Within hybrid DFT (HSE06), In on Si's site in amorphous HfSiO4 (mean over sites) (remark: this method failed its lab check; a learned potential made the glass) is found to have an E(0/-1) - E_VBM of 1.23 eV, an E_CBM - E(0/-1) of 4.71 eV, an E(-1/-2) - E_VBM of 4.75 eV, an E_CBM - E(-1/-2) of 1.19 eV, an E(-2/-3) - E_VBM of 4.40 eV and an E_CBM - E(-2/-3) of 1.54 eV.
S on O's site in BiO(IO3) (space group Pca21) (site 4a at 0.15 0.7 0.23) was studied in r2SCAN+rVV10 with HSE06 band edges (remark: further charges may be stable), where its E(+2/0) - E_VBM equals 1.94 eV and its E_CBM - E(+2/0) equals 1.61 eV.
Br on O's site in Ba2(BO3)Br (space group P-3m1) was studied in hybrid DFT (HSE06), where its E(+1/0) - E_VBM equals 3.03 eV, its E_CBM - E(+1/0) equals 1.86 eV, its E(0/-1) - E_VBM equals 3.47 eV and its E_CBM - E(0/-1) equals 1.41 eV.
The complex formed by substitutional La on the Zr site and substitutional La on the Zr site in monoclinic zirconium oxide was studied in hybrid DFT (HSE06) (remark: the host may rearrange around La_Zr–La_Zr(+2); the host may rearrange around La_Zr–La_Zr(0)), where its E(+2/0) - E_VBM equals 0.30 eV and its E_CBM - E(+2/0) equals 4.91 eV.
Within DD-RSH-CAM, a Sb vacancy defect in CdAlSbTe (space group R3m, No. 160) (remark: further charges may be stable) is found to have an E(+3/+1) - E_VBM of 0.44 eV, an E_CBM - E(+3/+1) of 1.53 eV, an E(+1/-1) - E_VBM of 0.88 eV, an E_CBM - E(+1/-1) of 1.10 eV, an E(-1/-2) - E_VBM of 1.25 eV and an E_CBM - E(-1/-2) of 0.72 eV.
Within hybrid DFT (HSE06), N on O's site in Ag2GaBO4 (space group I-4) is found to have an E(0/-1) - E_VBM of 1.67 eV and an E_CBM - E(0/-1) of 0.41 eV.
Within DFT (r2SCAN), Sn on Hf's site in amorphous HfO2 (mean over sites) (remark: the same calculation in HSE06 failed its lab check; a learned potential made the glass) is found to have an E(+1/0) - E_VBM of 0.23 eV, an E(0/-1) - E_VBM of 3.59 eV, an E(-1/-2) - E_VBM of 2.36 eV and an E(0/-2) - E_VBM of 2.98 eV.
Within DD-RSH-CAM, substitutional N on the S site in AgZn3GaS5 (space group P1, No. 1) (Wyckoff position 1a (0.14, 0.52, 0.61)) (remark: further charges may be stable) is found to have an E(+1/0) - E_VBM of 0.21 eV, an E_CBM - E(+1/0) of 3.29 eV, an E(0/-1) - E_VBM of 0.44 eV and an E_CBM - E(0/-1) of 3.06 eV.
A S vacancy defect in Ag2Al2SeS3 (space group C2, No. 5) (Wyckoff site 4c, atomic coordinates 0.25, 0.27, 0.7) was studied in r2SCAN with HSE06 band edges, where its E(+2/0) - E_VBM equals 0.90 eV, its E_CBM - E(+2/0) equals 2.02 eV, its E(0/-1) - E_VBM equals 2.50 eV and its E_CBM - E(0/-1) equals 0.41 eV.
Within DD-RSH-CAM, interstitial In in indium(III) antimonide is found to have an E(+1/0) - E_VBM of 0.40 eV and an E_CBM - E(+1/0) of 0.00 eV.
Interstitial O in NaCa2IO6 (space group P21/c) was studied in r2SCAN with HSE06 band edges, where its E(-1/-2) - E_VBM equals 4.04 eV and its E_CBM - E(-1/-2) equals 0.85 eV.
Within DD-RSH-CAM, O vacancy in SrNb2V2O11 (space group Cm) (site 4b at 0.47 0.26 0.74) (remark: further charges may be stable; By its imaginary polar vibration the perfect crystal would distort at 0 K, and these numbers are for the undistorted form) is found to have an E(+2/+1) - E_VBM of 3.01 eV.
Within hybrid DFT (HSE06), substitutional Ba on the La site in melt-quenched amorphous LaSiO (atomic ratio La:Si:O = 18.2:18.2:63.6) (arithmetic mean over sites) (remark: this method failed its lab check; a learned potential made the glass) is found to have an E(0/-1) - E_VBM of 1.12 eV and an E_CBM - E(0/-1) of 4.72 eV.
Substitutional Al on the Be site in CdBeS2 (space group I-42d, No. 122) was studied in r2SCAN with HSE06 band edges, where its E(+1/0) - E_VBM equals 3.47 eV and its E_CBM - E(+1/0) equals 0.05 eV.
Within hybrid DFT (HSE06), N on Te's site in Cd3BeTe4 (space group P-43m) is found to have an E(0/-1) - E_VBM of 0.13 eV and an E_CBM - E(0/-1) of 1.97 eV.
Within DD-RSH-CAM, a S vacancy defect in LaSbS2Br2 (space group P21/c, No. 14) (site multiplicity 4, Wyckoff letter e, coordinates 0.16 0.07 0.81) is found to have an E(+2/+1) - E_VBM of 1.46 eV, an E_CBM - E(+2/+1) of 2.03 eV, an E(+1/0) - E_VBM of 1.57 eV and an E_CBM - E(+1/0) of 1.92 eV.
Within hybrid DFT (HSE06), substitutional Hf on the Ge site in melt-quenched amorphous GeO (atomic ratio Ge:O = 33.3:66.7) (arithmetic mean over sites) (remark: this method failed its lab check; a learned potential made the glass; only 3 of 6 sites gave a value; the carrier often lies away from the defect) is found to have an E(0/-1) - E_VBM of 5.54 eV and an E_CBM - E(0/-1) of -0.31 eV.
Ni on Cu's site in chalcopyrite CuGaTe2 (space group I-42d) was studied in DD-RSH-CAM, where its E(+1/0) - E_VBM equals 0.81 eV and its E_CBM - E(+1/0) equals 0.93 eV.
Interstitial S in hafnium oxysulfide (space group P213, No. 198) was studied in hybrid DFT (HSE06), where its E(+2/0) - E_VBM equals 0.71 eV, its E_CBM - E(+2/0) equals 3.30 eV, its E(0/-2) - E_VBM equals 3.10 eV and its E_CBM - E(0/-2) equals 0.91 eV.
Within r2SCAN with HSE06 band edges, a La vacancy defect in LaTa3O9 (space group P21/m, No. 11) (remark: By its imaginary polar vibration the perfect crystal would distort at 0 K, and these numbers are for the undistorted form) is found to have an E(-2/-3) - E_VBM of 1.10 eV and an E_CBM - E(-2/-3) of 3.56 eV.
Within hybrid DFT (HSE06), substitutional Fe on the Y site in Y2TeSe2 (space group Immm, No. 71) is found to have an E(0/-1) - E_VBM of 0.54 eV and an E_CBM - E(0/-1) of 1.60 eV.
A Sr vacancy defect in SrNb4O11 (space group P6322, No. 182) was studied in r2SCAN with HSE06 band edges (remark: further charges may be stable), where its E(+2/-2) - E_VBM equals 1.27 eV and its E_CBM - E(+2/-2) equals 2.93 eV.
Substitutional Sb on the Ge site in CdGeAsP (space group Cc, No. 9) was studied in hybrid DFT (HSE06), where its E(+1/0) - E_VBM equals 1.03 eV and its E_CBM - E(+1/0) equals 0.00 eV.
Within DD-RSH-CAM, Sb on Sn's site in CaSnO3 (space group Pnma) (remark: further charges may be stable) is found to have an E(+1/0) - E_VBM of 5.47 eV and an E_CBM - E(+1/0) of 0.02 eV.
Zn vacancy in wurtzite ZnS (space group P63mc) was studied in r2SCAN with HSE06 band edges (remark: further charges may be stable), where its E(-1/-2) - E_VBM equals 1.22 eV and its E_CBM - E(-1/-2) equals 2.22 eV.
Sr vacancy in rock-salt SrS (space group Fm-3m) was studied in hybrid DFT (HSE06), where its E(+2/-2) - E_VBM equals 0.84 eV and its E_CBM - E(+2/-2) equals 2.60 eV.
The complex formed by substitutional C on the N site and substitutional C on the N site in aluminium nitride was studied in PBE0 (remark: C_N–C_N(+4) may not be converged; C_N–C_N(+3) may not be converged), where its E(+4/+3) - E_VBM equals 1.25 eV.
Within hybrid DFT (HSE06), the complex formed by substitutional Mg on the In site and substitutional C on the P site in indium(III) phosphide is found to have an E(-1/-2) - E_VBM of 0.45 eV and an E_CBM - E(-1/-2) of 0.91 eV.
Substitutional Pb on the Bi site in CaBi6V4O20 (space group P-1, No. 2) (lattice site 2i, frac. coords [0.2, 0.71, 0.67]) was studied in hybrid DFT (HSE06), where its E(+1/-1) - E_VBM equals 0.95 eV and its E_CBM - E(+1/-1) equals 3.03 eV.
Within DD-RSH-CAM, substitutional Mg on the In site in corundum-type indium sulphide is found to have an E(+3/+1) - E_VBM of 0.71 eV, an E_CBM - E(+3/+1) of 0.86 eV, an E(+1/-1) - E_VBM of 0.93 eV and an E_CBM - E(+1/-1) of 0.64 eV.
Within DD-RSH-CAM, substitutional Mg on the Y site in YSc3O6 (space group P21/m, No. 11) is found to have an E(+1/0) - E_VBM of 1.47 eV, an E_CBM - E(+1/0) of 3.95 eV, an E(0/-1) - E_VBM of 1.49 eV and an E_CBM - E(0/-1) of 3.93 eV.
Interstitial In in Bi3In5S12 (space group C2/m, No. 12) was studied in r2SCAN with HSE06 band edges (remark: further charges may be stable), where its E(+3/+1) - E_VBM equals 1.17 eV and its E_CBM - E(+3/+1) equals 0.92 eV.